Simulation summary

Within MACE-MPA-0 (machine-learned potential), CsAuICl2 in Fmmm is found to have a cell volume of 1535 Å³ and a number of formula units Z of 8.
Within PET-OMat-S (machine-learned potential), ZrGa2-type TiAl2 is found to have a cell volume of 191.2 Å³ and a number of atoms in the cell of 12.
Within r2SCAN meta-GGA, monoclinic barium nitride (Ba3N2) in C2/m is found to have a cell volume of 1281 Å³, a number of formula units Z of 8 and a volume per atom of 32.02 Å³.
monoclinic Cs3Sn3SiCl13 in Pm was studied in HSEsol, where its cell volume equals 729.2 Å³, its number of formula units Z equals 1 and its volume per atom equals 36.46 Å³.